HSE06 predicts that CsTl4Al5Ge5O20 [P-4] has a total spin moment of 0.00 μB/formula unit. r²SCAN predicts that MgSc4Y [No. 123] has a total spin moment of 0.77 μB/formula unit.